| compound | symmetry | method | result |
|---|---|---|---|
| CsNdIr4Si4 | #99 | DFT (r2SCAN) | unit cell volume (10 atoms) 209.4 Å³ |
| YIr2In | #194 | DFT-PBEsol | volume of the unit cell (Z = 2) 154.0 Å³ |
| Ba2HfO4 | I4/mmm | PET-OMAD-S (machine-learned potential) | conventional cell volume 229.6 Å³; number of atoms in the cell 14; volume per atom 16.40 Å³ |
| c-silicon | - | DFT (LDA) | unit-cell volume (8 atoms) 158.6 Å³; volume per atom 19.82 Å³ |
| K4Cu4AlF15 | #11 | DFT (r2SCAN) | unit cell volume 636.0 Å³; number of atoms in the cell 48 |
| BaMg8Al4 | #139 | DFT (r2SCAN) | cell volume 582.4 Å³; number of atoms in the cell 26; volume per atom 22.40 Å³ |
| Ti4C | Pm-3m | WC | cell volume V (5 atoms) 73.60 Å³; volume per atom 14.72 Å³ |
| In2AlGa2As5 | #1 | PET-MAD-S 1.6 (machine-learned potential) | conventional cell volume 249.2 Å³; number of formula units Z 1; volume per atom 24.92 Å³ |
| Al3N2As | #156 | DFT (r2SCAN) | volume of the unit cell 82.05 Å³; number of formula units Z 1 |
| LaGa2 | #227 | r2SCAN+SOC | unit cell volume 519.3 Å³; number of formula units Z 8 |
| ReSiN3 | #164 | r2SCAN+rVV10 | cell volume V (10 atoms) 103.5 Å³ |
| Mg14ZrBi | #38 | DFT (r2SCAN) | unit cell volume 729.3 Å³; number of atoms in the cell 32 |
| HfZr2PtS8 | #10 | SCAN+rVV10 | volume of the unit cell 257.5 Å³; number of atoms in the cell 12 |
| hcp cobalt | - | PBEsol, at 300 K with vibrations, on the crystal relaxed again in that | cell volume V (2 atoms) 20.98 Å³ |
| Cd2ZnSeTe2 | Cm | PET-MAD-S 1.6 (machine-learned potential) | cell volume (12 atoms) 368.2 Å³ |
| TiO2 | P3221 | rigid-ion Morse (force field) | unit cell volume (Z = 3) 172.7 Å³; volume per atom 19.19 Å³ |